HSE12s run on rhombohedral KNbO3, -2% biaxial strain in the (11-20) plane finished: computed minimum direct band gap = 4.517 eV
HSE12 run on RbSrSb (P6_3/mmc, hexagonal), on the lattice of KSrSb finished: computed minimum direct band gap = 1.524 eV